First-principles data

HSE06 run on Bi2NiSn (P3m1, #156) (remark: doubtful: it includes the strain energy of another functional's geometry) finished: ΔE_f = 0.26 eV atom⁻¹